[HSE06] Nb6MoPt (space group Pm-3): volume of the unit cell = 138.2 Å³, number of formula units Z = 1, volume per atom = 17.27 Å³
[PET-OMAD-S (machine-learned potential)] In2Se (indium(I) selenide) (space group #12): volume of the unit cell (Z = 4) = 312.9 Å³
[PBEsol] CoAu3In2 (space group Cm): volume of the unit cell (24 atoms) = 442.9 Å³
[PBEsol] SrCsSb (space group #129): volume of the unit cell (6 atoms) = 278.1 Å³